CaMgAu₂In₂ in No. 164 by OFR2 => enthalpy of formation -0.5 eV/atom
ZnPuF₅ in No. 15 by r²SCAN => enthalpy of formation -3.4 eV/atom
CeNp₅P₆ in No. 12 by r²SCAN => enthalpy of formation -1.6 eV/atom
BaVO₃ in No. 221 by r²SCAN => enthalpy of formation -3.0 eV/atom
Y₂Cr₃Al in No. 166 by GGA-PBEsol => enthalpy of formation 0.2 eV/atom
tungsten oxytetrafluoride in No. 2 by PET-MAD (a learned potential that was trained on r2SCAN), at its own relaxed structure and not DFT's => enthalpy of formation -2.8 eV/atom [experiment: WOF4 (C2/m): formation enthalpy = -1407 kJ/mol, or -2.43 eV/atom (298 K)]
Ti3Pt2CuO in Fd-3m by GGA-PBEsol => enthalpy of formation -1.3 eV/atom
ordered CaBr₀.₅Cl₁.₅ in No. 12 by r2SCAN+rVV10 => enthalpy of formation -2.7 eV/atom